DFT results

Q: What does r2SCAN meta-GGA give for Sr₂OsH₆ [Fm-3m]?
A: The cell volume V (36 atoms) is 441.9 Å³.